Calculated properties

r2SCAN meta-GGA run on InPt2Ba2 in C2/c, No. 15 finished: states at Fermi level with spin-orbit coupling = 0.30 per eV per atom
r2SCAN+rVV10 run on BiY8As3Te4 in R-3m, No. 166 finished: states at Fermi level with spin-orbit coupling = 0.37 per eV per atom
r2SCAN meta-GGA run on AlGaHf2 in Amm2, No. 38 finished: states at Fermi level with spin-orbit coupling = 0.52 per eV per atom
r2SCAN+rVV10 run on Ba2PtAuAs2 in P-6m2 finished: states at Fermi level with spin-orbit coupling = 0.25 per eV per atom
r2SCAN meta-GGA run on CoFeSb6 in C2/m, No. 12 finished: states at Fermi level with spin-orbit coupling = 0.06 per eV per atom
r2SCAN meta-GGA run on Al4HfSc5 in P4/mmm, No. 123 finished: states at Fermi level with spin-orbit coupling = 0.62 per eV per atom, cohesive energy with spin-orbit coupling = 4.41 eV/atom
r2SCAN meta-GGA run on PtTaTi2N in P4/mmm, No. 123 finished: states at Fermi level with spin-orbit coupling = 0.53 per eV per atom, cohesive energy with spin-orbit coupling = 6.50 eV/atom
r2SCAN meta-GGA run on BiCa5 in Cmmm, No. 65 finished: states at Fermi level with spin-orbit coupling = 0.64 per eV per atom
r2SCAN meta-GGA run on NbTaC2 in R3m, No. 160 finished: states at Fermi level with spin-orbit coupling = 0.07 per eV per atom, cohesive energy with spin-orbit coupling = 7.89 eV/atom
r2SCAN meta-GGA run on Pt5Rh2Fe in Fmmm, No. 69 finished: states at Fermi level with spin-orbit coupling = 1.03 per eV per atom, cohesive energy with spin-orbit coupling = 5.23 eV/atom
r2SCAN meta-GGA run on PtPd2Ni4 in Cmmm, No. 65 finished: states at Fermi level with spin-orbit coupling = 0.88 per eV per atom
r2SCAN+rVV10 run on Sn5BiSe6 in C2/m, No. 12 finished: states at Fermi level with spin-orbit coupling = 0.31 per eV per atom
r2SCAN+rVV10 run on Ba4TeI4 in C2/m finished: states at Fermi level with spin-orbit coupling = 0.45 per eV per atom
r2SCAN+rVV10 run on InBi2S4 in Pbam, No. 55 finished: states at Fermi level with spin-orbit coupling = 0.48 per eV per atom
r2SCAN+rVV10 run on CrMn2Tl3Te6 in C2/m, No. 12 finished: states at Fermi level with spin-orbit coupling = 0.38 per eV per atom
r2SCAN meta-GGA run on Cr3Sn2Se6 in C2/m finished: states at Fermi level with spin-orbit coupling = 0.32 per eV per atom
r2SCAN+rVV10 run on Y2PdTe in R-3m finished: states at Fermi level with spin-orbit coupling = 0.64 per eV per atom
r2SCAN meta-GGA run on Cu2IrBa in R3m, No. 160 finished: states at Fermi level with spin-orbit coupling = 0.45 per eV per atom
r2SCAN meta-GGA run on Sc5Bi2 in Cmcm finished: states at Fermi level with spin-orbit coupling = 0.84 per eV per atom
r2SCAN meta-GGA run on PtPdNi in Cmcm, No. 63 finished: states at Fermi level with spin-orbit coupling = 0.85 per eV per atom
r2SCAN meta-GGA run on Al3PtSr2 in P63/mmc, No. 194 finished: states at Fermi level with spin-orbit coupling = 0.31 per eV per atom
r2SCAN meta-GGA run on AlPt6Hf in P4/mmm, No. 123 finished: states at Fermi level with spin-orbit coupling = 0.49 per eV per atom, cohesive energy with spin-orbit coupling = 5.98 eV/atom
r2SCAN meta-GGA run on SnMg14Si in P-6m2, No. 187 finished: states at Fermi level with spin-orbit coupling = 0.41 per eV per atom
r2SCAN meta-GGA run on Ir2NiGe4 in C2/m, No. 12 finished: states at Fermi level with spin-orbit coupling = 0.31 per eV per atom